Simulation summary

Cr3Mn3B8 (Pmm2) by DFT (r2SCAN) → d ln μ/d ln V of the magnetic moment μ 2.86, bulk modulus B 230 GPa
fergusonite lanthanum orthoniobate (No. 15) by PBEsol, quasi-harmonic to first order → direction-averaged linear CTE at 300 K from PBEsol 12.5 ×10⁻⁶ K⁻¹, linear thermal expansivity α averaged from 300 K to 1000 K using the PBEsol functional 13.5 ×10⁻⁶ K⁻¹, mode-averaged Grüneisen parameter at 300 K calculated with the PBEsol functional 1.84, PBEsol thermal pressure coefficient at 300 K 4.38 MPa/K; vs measured: linear thermal expansion coefficient 14 10⁻⁶/K (fergusonite, 298 to 773 K, undoped, on cooling, dilatometry)
Ca2Ir2GeSi (P4mm) by vdW-DF2 → average DOS within approximately ±0.4 eV of the Fermi level 0.490 states/eV per atom
Th5Os2 (C2/c) by r2SCAN+rVV10 → magnetic moment per atom 0.00 Bohr magnetons per atom